[r2SCAN+SOC] Ag2BeS4Sn (space group I-42m) (remark: The undoped crystal's own electrons and holes change the coefficient by 10 μV/K or more up to 10¹⁹ per cm³ at 900 K, and the second set's often at heavier doping and lower temperature too. Those values, of which some even have their sign reversed, hang on the gap, and on giving electrons and holes the same relaxation time. r2SCAN usually makes a gap too narrow. HSE06 gives these bands a gap of 1.45 eV): undoped Seebeck coefficient (600 K) = -429 μV/K, undoped Seebeck coefficient (900 K) = -306 μV/K